Computed values

| crystal | symmetry | theory | result |
|---|---|---|---|
| C4H10Cl2N2NiO2 | P21/c | r²SCAN+rVV10 | unit cell volume 463.3 Å³; number of formula units Z 2; volume per atom 11.03 Å³ |
| alpha-plumbous oxide | - | rVV10 | unit cell volume (Z = 2) 83.34 Å³ |
| LaIn2Al2 | I4/mmm | r²SCAN | conventional cell volume 243.3 Å³; number of formula units Z 2; volume per atom 24.33 Å³ |
| Fe6Mn2Co | R-3 | MEAM (force field) | unit cell volume (hexagonal axes, 27 atoms) 317.5 Å³; volume per atom 11.76 Å³ |
| Bi2InSbTe6 | Cm | PET-OMat-S+D3(BJ) (machine-learned potential) | volume of the unit cell 647.0 Å³; number of atoms in the cell 20; volume per atom 32.35 Å³ |
| Zn2SnSiO6 | R3 | GGA-PBE | cell volume V (hexagonal axes) 320.9 Å³; number of formula units Z 3 |
| AtIBr2 | Cmc21 | r²SCAN+D3(BJ) | volume of the unit cell (Z = 4) 641.8 Å³ |
| Sr2NiZnN | P4/mmm | MS-B86bl | unit cell volume (5 atoms) 108.5 Å³; volume per atom 21.70 Å³ |
| Sr2ZrTiO6 | Fm-3m | PET-OMat-S (machine-learned potential) | volume of the conventional unit cell 533.8 Å³; number of formula units Z 4 |
| cubic CsVF3 | - | r²SCAN+U | cell volume 78.50 Å³; number of atoms in the cell 5; volume per atom 15.70 Å³ |
| OsAs2Se | P21/c | GGA-PBEsol | cell volume (32 atoms) 621.4 Å³ |
| Ag2SnSeS2 | Cmc21 | r²SCAN+rVV10 | volume of the conventional unit cell (Z = 4) 602.9 Å³; volume per atom 25.12 Å³ |
| BaIr2Cu | R3m | PET-OMat-S (machine-learned potential) | unit cell volume (hexagonal axes, Z = 3) 279.1 Å³; volume per atom 23.26 Å³ |
| YNi2Zn2 | I4/mmm | r²SCAN | unit cell volume (10 atoms) 157.5 Å³; volume per atom 15.75 Å³ |
| Li2RhGe | Fm-3m | r²SCAN | volume of the conventional unit cell 199.7 Å³; number of formula units Z 4; volume per atom 12.48 Å³ |
| La4LuZr3Bi2Sb2 | C2 | r²SCAN | cell volume (Z = 2) 705.2 Å³ |
| CoTiO3 | R-3 | PET-OMat-S (machine-learned potential) | unit cell volume (hexagonal axes) 316.4 Å³; number of formula units Z 6 |
| Na6ZnSn2 | C2/m | GGA-PBEsol | volume of the unit cell (Z = 2) 496.1 Å³ |
| NiBe9 | R-3m | r²SCAN | cell volume V (hexagonal axes) 241.8 Å³; number of atoms in the cell 30 |
| TiCr2Mo3N6 | P-31m | GGA-PBE | unit cell volume (Z = 1) 113.0 Å³ |
| Na3WO4Cl | P4/nmm | optB88-vdW | unit-cell volume (18 atoms) 299.2 Å³ |
| Hf2Ti2O | P4/mmm | r²SCAN | unit-cell volume (Z = 1) 80.44 Å³; volume per atom 16.09 Å³ |
| caesium metaborate (CsBO2) | Cmc21 | r²SCAN | volume of the unit cell 293.9 Å³; number of atoms in the cell 16; volume per atom 18.37 Å³ |
| HfZrTi2As2 | Cmcm | HSEsol | cell volume 405.9 Å³; number of formula units Z 4; volume per atom 16.91 Å³ |